crystal & space group & theory & result \\
\hline
orthorhombic Ba$_{3}$Zn$_{2}$In$_{3}$ & Cmcm, orthorhombic & r²SCAN+rVV10 & cell volume 1019 Å³; number of formula units Z 4 \\
rock-salt gallium mononitride & Fm$\bar{3}$m, cubic & PBE & cell volume 78.78 Å³; number of formula units Z 4 \\
rhombohedral Gd$_{2}$Fe$_{17}$C$_{3}$ & R$\bar{3}$m, rhombohedral & r2SCAN & cell volume (hexagonal axes, 66 atoms) 829.6 Å³ \\
orthorhombic Zn$_{3}$Te$_{2}$Se & Imm2, orthorhombic & r²SCAN+rVV10 & cell volume 313.4 Å³; number of atoms in the cell 12 \\